DFT results

compound & space group & case & theory & calculated band gap [eV] & experiment \\
\hline
cubic MgZrRu$_4$ & F$\bar{4}$3m & (001) biaxial strain, ε = +3% & HSE06 hybrid DFT & 0.0 & - \\
triclinic Mg$_2$Al$_4$Si$_5$O$_{18}$ & P1 & - & HSE06 hybrid DFT & 6.3 & - \\
trigonal ordered HfSnS$_{2.5}$Se$_{1.5}$ & P3m1 & - & r2SCAN+D3(BJ) & 0.9 & - \\
monoclinic CuNbO$_3$ & C2/m & biaxially strained by +2% in the (001) plane, cell otherwise fixed & GGA-PBEsol & 1.0 & unstrained CuNbO3 (C2/m): band gap 2.0 eV (approximate value) \\
NbW9 & P4/mmm & - & r2SCAN meta-GGA & 0.0 & - \\
hexagonal Ti$_6$GaSi & P$\bar{6}$m2 & - & LDA (VWN) & 0.0 & - \\
triclinic In$_{24}$RhAs$_7$Se$_{48}$ & P1 & - & HSE06 hybrid DFT & 1.2 & - \\
Hf3ReOsHg2 & Cmcm & - & r2SCAN meta-GGA & 0.0 & - \\